Computed values

At the r2SCAN+rVV10 level, P4/nmm LaSF(001) on F-43m AlP(110) shows a work of interfacial separation of 0.298 J/m2, a minimum interfacial distance of 2.16 angstrom and an interfacial dipole shift of -0.109 eV.
According to r2SCAN with HSE06 band edges, a Nd_Zr center in Hf₃ZrO₈ (hafnium zirconium oxide) (space group P1) (in the growth environment that most promotes this defect) has a defect formation energy E^f for a mid-gap Fermi level of 0.18 eV.
According to DFT (r2SCAN), PdIn₂ intermetallic (space group P4/nmm) has a mass density of 8.818 g/cm^3, an average nearest-neighbor distance ⟨dNN⟩ of 2.713 angstrom, an a-axis length of 3.748 angstrom, a unit-cell edge length c of 9.010 angstrom and a mean Pd-site bond distance (CN = 9) of 2.929 angstrom.
According to r2SCAN+rVV10 with HSE06 band edges, a Baᵢ center in BaMg₂P₂ (barium magnesium phosphide) (space group P-3m1) (remark: further charges may be stable) has a (+2/+1) thermodynamic transition level above the valence band edge of 1.68 eV, a (+2/+1) thermodynamic transition level below the conduction band edge of 0.11 eV, a (+1/0) thermodynamic transition level above the valence band edge of 1.76 eV and a (+1/0) thermodynamic transition level below the conduction band edge of 0.03 eV.